Simulation summary

Q: What does r2SCAN+rVV10 give for Bi2InRb3 (Ibam)?
A: The mean electron mass is 0.10 m_e.

Task: estimate the HSE03 result for SnCuAuMg (F-43m).
Answer: theoretical band gap 0.00 eV

Q: What does HISS give for SrMgCu2Zn2 (P-3m1) (on the lattice of SrMgAu2Zn2) (remark: without LO-TO splitting)?
A: The top optical phonon is 218 cm-1.

Task: estimate the TPSSh result for WHfAg2O6 (R-3).
Answer: theoretical smallest direct gap 2.472 eV

Q: What does r2SCAN give for ZnAg3La (I4mm)?
A: The interband ε2 (3 eV) is 5.0 and the interband ε2 (5 eV) is 6.0.

Q: What does AMSET without the carriers' screening of phonons (r2SCAN's bands fitted to HSE06's, with spin-orbit coupling) give for Cu3TaTe3Se (R3m) (temperature: 600, bands: hse06, carriers: holes, doping: 19)?
A: The Seebeck coefficient with 10¹⁹ holes per cm³ at 600 K by AMSET is 316 μV/K, the peak power factor with holes at 600 K by AMSET is 23.1 μW/(cm K²), the peak power factor with holes at 600 K by AMSET along the best axis is 25.0 μW/(cm K²), the ratio of the best axis's peak power factor with holes at 600 K by AMSET to the worst axis's at that doping is 1.3 and the peak figure of merit with holes at 600 K for an assumed lattice is 0.90.

Q: What does r2SCAN+U shifted to the HSE06 gap give for MnLi4Cl6F (I-4m2)?
A: The refractive index at 589 nm (across c) is 1.63 and the refractive index at 589 nm (along c) is 1.24.

Task: estimate the HSE06 result for Ti2RuSi2 (Immm) (-0.8% biaxial strain in the (001) plane).
Answer: density of states within about 0.2 eV of the Fermi level 0.471 states/eV per atom, energy relative to the unstrained cell 2.617 meV/atom and mean in-plane stress, positive in tension -3.894 GPa